Computed values

Ca3NiIn3Ge2 (calcium nickel indium germanide) [P-62m] was studied in r2SCAN meta-GGA, where its bulk modulus equals 61 GPa.

KNa3Cu2P2 [Pm] was studied in r2SCAN meta-GGA, where its mean atomic volume equals 21 Å³ per atom.

Rh4Ir5Pt intermetallic [C2/m] was studied in r2SCAN meta-GGA, where its shear modulus μ equals 189 GPa, its E-modulus equals 476 GPa, its Poisson's ratio ν equals 0.26, its density ρ equals 18.4 g/cm³, its bulk modulus of elasticity equals 328 GPa and its universal anisotropy index A^U equals 0.20.

A Se antisite on the Zn site (SeZn) in Zn4SeS3 [P-43m] was studied in r2SCAN with HSE06 band edges, where its (2+/1+) thermodynamic transition level above the valence band edge equals 0.34 eV, its (2+/1+) thermodynamic transition level below the conduction band edge equals 2.69 eV, its (1+/0) thermodynamic transition level above the valence band edge equals 0.78 eV, its (1+/0) thermodynamic transition level below the conduction band edge equals 2.25 eV, its (0/1-) thermodynamic transition level above the valence band edge equals 2.10 eV and its (0/1-) thermodynamic transition level below the conduction band edge equals 0.93 eV.

Within r2SCAN meta-GGA, Sc2PdIn8 intermetallic [P4/mmm] is found to have a shear modulus μ of 25.3 GPa, an E-modulus of 67.8 GPa, a Poisson's ratio ν of 0.34, a density ρ of 7.52 g/cm³, a bulk modulus of elasticity of 70.9 GPa and a universal anisotropy index A^U of 0.19.

Sb4SSe3Te2 [R3m] (under biaxial strain of -1% in the (0001) plane) was studied in r2SCAN+rVV10, where its average electron effective mass equals 0.16 m0.

Within r2SCAN+rVV10, the Pnma Sr2Sn (100)/P2/c InTaO4 (010) interface is found to have a work of separation (WoS) of 1.51 J m-2, a shortest interatomic distance across the interface of 2.39 angstrom and an interfacial dipole energy of -1.69 eV.

A neutral Pd antisite on the Au site (PdAu) in La5Pd2Au intermetallic [I4/mcm] (32-site supercell, all Δμ = 0 relative to the elemental phases) was studied in mBEEF (remark: doubtful: it includes the strain energy of another functional's geometry), where its E_f equals 0.3 eV.

The (100) surface of Ca3Au3In [Pnma] (ending in Ca over Ca and Au) was studied in r2SCAN meta-GGA, where its vacuum work function equals 2.6 eV.

Within r2SCAN meta-GGA, MnPdAu2 intermetallic [I-4m2] is found to have an interband imaginary permittivity ε″ at 3 eV of 15 and an interband imaginary permittivity ε″ at 5 eV of 5.0.

Ba2VO3H [Immm] (at 12 GPa) was studied in PBEsol+DMFT, where its long-time d-shell moment in the paramagnet (maximum over sites) equals 1.951 μ_B and its highest instantaneous on-site magnetic moment of the d electrons equals 2.212 μ_B.

Within HSE06 hybrid DFT, Li2HfTeO6 [R3] is found to have a calculated minimum direct energy gap of 5.50 eV.

Within r2SCAN meta-GGA, Sr2Mg3Ag2 [C2/m] is found to have a ρλ figure of merit along the worst transport axis of 23.0 ×10⁻¹⁶ Ω m².

AlNbO4 [P2/c] was studied in r2SCAN meta-GGA, where its elastic tensor component C44 equals 85.8 GPa, its elastic tensor component C55 equals 125 GPa, its elastic tensor component C66 equals 69.2 GPa, its elastic tensor component C15 equals -11.6 GPa, its elastic tensor component C25 equals -57.6 GPa and its elastic tensor component C35 equals -39.4 GPa.

Within vdW-DF-C09, A15 V3Al is found to have a net magnetization of 0.0 μB per atom.

amorphous Ta50Bi30Ti12Nb8 oxide was studied in r2SCAN+rVV10 (remark: a learned potential made the glass), where its density ρ equals 7.37 g/cm³.

The O self-interstitial (O_{i}) in normal spinel Mg2TiO4 was studied in r2SCAN with HSE06 band edges, where its zero-phonon energy for electron capture at a centre of charge -1 equals 2.43 eV, its Franck–Condon relaxation energy on electron trapping by the -1 charge state equals 1.31 eV, its average phonon energy for electron capture in charge state -1 equals 68 meV, its lower-bound estimate of the Huang–Rhys parameter S for electron trapping in charge state -1 equals 19.4, its classical barrier height Eb for radiationless electron capture at defect charge -1 equals 0.24 eV and its free-to-bound emission peak (radiative electron capture, initial q = -1) equals 1.12 eV.

Measurements on Ge (Fd-3m) find a defect level above the valence band of 0.23 eV (single crystal, for Cu, interstitial, deep donor, DLTS) and a defect level above the valence band of 0.23 eV (for Cu, interstitial Cu, deep donor, level H3, p-type, DLTS). Within DD-RSH-CAM, Cu in an interstitial position (Cu_{i}) in Ge-I is found to have a (1+/0) thermodynamic transition level above the valence band edge of 0.69 eV and a (1+/0) thermodynamic transition level below the conduction band edge of 0.00 eV.

CaSn2Te3 [P-3m1] was studied in DD-RSH-CAM, where its calculated energy gap equals 0.8 eV.

A defect pair of a Sr atom occupying a La lattice site and an Al atom occupying a La lattice site (SrLa–AlLa) in A-La2O3 was studied in PBE0, where its E_bind ((Al_{La}–Sr_{La}) (q = 0) formed from Al_{La} (q = +1) + Sr_{La} (q = -1), energy cost of separating the pair) equals 0.27 eV and its E_bind ((Al_{La}–Sr_{La}) (q = -1) formed from Al_{La} (q = 0) + Sr_{La} (q = -1), energy cost of separating the pair) equals 0.14 eV.

Cs2Te5 (cesium telluride) [C2/m] was studied in HSE06 hybrid DFT, where its calculated energy gap equals 1.2 eV.

Within HSE06 hybrid DFT, Sc5Ir intermetallic [C2/m] is found to have a calculated energy gap of 0.0 eV.

Within r2SCAN+D4, HgGa2Te2 (mercury gallium telluride) [R-3m] is found to have a mean atomic volume of 32 Å³ per atom.

RbFe2S3 [Cmcm] was studied in r2SCAN meta-GGA, where its mean on-site interatomic force constant (IFC) for Rb equals 19 N/m, its mean on-site interatomic force constant (IFC) for Fe equals 190 N/m and its mean on-site interatomic force constant (IFC) for S equals 129 N/m.